Calculated properties

Crystal & Symmetry & Case & Theory & Remark & Result & lab value \\
\hline
orthorhombic NbGe & Immm & uniaxial strain ε = -1.5% along [100] & PBEsol+DMFT & - & electronic specific heat coefficient Cel/T 1.426 mJ/(mol K²) & - \\
cubic LaYAuZn & F-43m & - & r2SCAN & - & energy above the convex hull 69 meV atom⁻¹; atomization energy per atom 3.81 eV per atom; D(EF) 0.60 per eV per atom; unrenormalized Sommerfeld coefficient γ0 5.68 mJ/(mol K²); density 8.16 g/cc; ΔHf (incl. SOC) -0.590 eV per atom & - \\
tetragonal IrZnGa4 & I4/mcm & - & r2SCAN & - & energy above the convex hull 38 meV atom⁻¹; atomization energy per atom 3.58 eV per atom; D(EF) 0.40 per eV per atom; unrenormalized Sommerfeld coefficient γ0 5.64 mJ/(mol K²); density 9.05 g/cc; ΔHf (incl. SOC) -0.248 eV per atom & - \\
rhombohedral Sc4Zn2InGa & R-3m & - & r2SCAN & - & energy above the convex hull 12 meV atom⁻¹; atomization energy per atom 3.55 eV per atom; D(EF) 0.68 per eV per atom; unrenormalized Sommerfeld coefficient γ0 12.88 mJ/(mol K²); density 5.29 g/cc & - \\
hexagonal TaP & P63/mmc & - & a learned potential, harmonic, on a structure that the potential relaxed and DFT didn't & - & upper-to-lower edge frequency ratio of the lowest phonon band gap (machine-learning potential, 1 if no gap) 1.68; EZP (ML potential) 45.9 meV atom⁻¹; vibrational entropy at 298 K from a machine-learning potential 51.6 J/(mol K) & - \\
orthorhombic Sr2CuNiGeSi & Pmm2 & - & PBEsol+DMFT & - & electronic specific heat coefficient Cel/T 8.742 mJ/(mol K²) & - \\
Ca3Ni6PtC2 & R-3m & - & r2SCAN & - & energy above the convex hull 0.0 meV atom⁻¹; atomization energy per atom 4.90 eV per atom; D(EF) 0.28 per eV per atom; unrenormalized Sommerfeld coefficient γ0 7.9 mJ/(mol K²); density 7.14 g/cc; ΔHf (incl. SOC) -0.304 eV per atom & - \\
Zr3InN & Pmmm & - & r2SCAN & - & energy above the convex hull 78 meV atom⁻¹; atomization energy per atom 5.83 eV per atom; D(EF) 0.64 per eV per atom; unrenormalized Sommerfeld coefficient γ0 7.60 mJ/(mol K²); density 7.13 g/cc & - \\
orthorhombic Ca2PtIn & Amm2 & - & r2SCAN & - & energy above the convex hull 104 meV atom⁻¹; atomization energy per atom 3.78 eV per atom; D(EF) 0.52 per eV per atom; unrenormalized Sommerfeld coefficient γ0 4.88 mJ/(mol K²); density 6.05 g/cc; ΔHf (incl. SOC) -0.698 eV per atom & - \\
monoclinic Y6C2OSe3 & C2/m & - & r2SCAN & - & energy above the convex hull 54 meV atom⁻¹; atomization energy per atom 5.98 eV per atom; D(EF) 0.33 per eV per atom; unrenormalized Sommerfeld coefficient γ0 9.2 mJ/(mol K²); density 5.71 g/cc & - \\
tetragonal LaRu2Sb2 & I4/mmm & - & PBEsol+DMFT & - & electronic specific heat coefficient Cel/T 7.795 mJ/(mol K²) & - \\
tetragonal SrVO2H & P4/mmm & - & PBEsol+DMFT & - & electronic specific heat coefficient Cel/T 30.665 mJ/(mol K²) & - \\
amorphous Fe46Ni39B15 & - & - & r2SCAN & a learned potential made the glass; some cells are partly ordered & S_vib(300 K) 3.25 k_B per atom; E_ZPE 44.4 meV atom⁻¹ & - \\
NbSnS3Se & P3m1 & on the lattice of NbPtS3Se & PBEsol+DMFT & - & electronic specific heat coefficient Cel/T 6.174 mJ/(mol K²) & - \\
monoclinic Pd5Au5Al2 & C2/m & - & r2SCAN & - & energy above the convex hull 70 meV atom⁻¹; atomization energy per atom 4.12 eV per atom; D(EF) 0.33 per eV per atom; unrenormalized Sommerfeld coefficient γ0 9.2 mJ/(mol K²); density 13.8 g/cc; ΔHf (incl. SOC) -0.391 eV per atom & - \\
Li4MgGa & P6/mmm & - & r2SCAN & - & energy above the convex hull 2 meV atom⁻¹; atomization energy per atom 1.99 eV per atom; D(EF) 0.35 per eV per atom; unrenormalized Sommerfeld coefficient γ0 4.92 mJ/(mol K²); density 1.97 g/cc & - \\
amorphous Fe76B16Co8 & - & - & r2SCAN & a learned potential made the glass & S_vib(300 K) 3.04 k_B per atom; E_ZPE 47.0 meV atom⁻¹ & - \\
29.8In2O3-22.9Ga2O3-29ZnO-18.3SnO2 glass (mol%) & - & - & r²SCAN+rVV10 & a learned potential made the glass & S_vib(300 K) 2.57 k_B per atom; E_ZPE 64.0 meV atom⁻¹ & - \\
orthorhombic Li2HfO3 & Cmmm & - & r²SCAN, harmonic & - & upper edge divided by lower edge of the lowest-frequency gap in the r2SCAN phonon spectrum (set to 1 without a gap) 1; ZPVE (r²SCAN) 68.4 meV atom⁻¹; S_vib(298 K, r2SCAN) 105.0 J/(mol K) & Li2HfO3 (monoclinic, C2/c): standard entropy 96.2 J/(mol K) (298 K) \\
monoclinic In6S7 & P21/m & - & r2SCAN & - & molar heat capacity at constant volume at 50 K 109 J/(mol K); molar heat capacity at constant volume at 100 K 204 J/(mol K); molar heat capacity at constant volume at 200 K 281 J/(mol K); molar heat capacity at constant volume at 298 K 303 J/(mol K); molar heat capacity at constant volume at 600 K 318 J/(mol K); molar heat capacity at constant volume at 1000 K 322 J/(mol K) & - \\
Ti2Ru3Ni2Al3 & P4mm & - & PBEsol+DMFT & - & electronic specific heat coefficient Cel/T 8.22 mJ/(mol K²) & - \\
tetragonal ScRh2P2 & I4/mmm & - & r2SCAN & - & energy above the convex hull 102 meV atom⁻¹; atomization energy per atom 5.42 eV per atom; D(EF) 0.41 per eV per atom; unrenormalized Sommerfeld coefficient γ0 4.85 mJ/(mol K²); density 7.11 g/cc & - \\
CsPdH3 & P63/mmc & - & PBEsol+DMFT & - & electronic specific heat coefficient Cel/T 1.000 mJ/(mol K²) & - \\
triclinic Y8C3Te2 & P-1 & - & r2SCAN & - & energy above the convex hull 69 meV atom⁻¹; atomization energy per atom 5.37 eV per atom; D(EF) 0.52 per eV per atom; unrenormalized Sommerfeld coefficient γ0 15.9 mJ/(mol K²); density 4.97 g/cc; ΔHf (incl. SOC) -0.721 eV per atom & - \\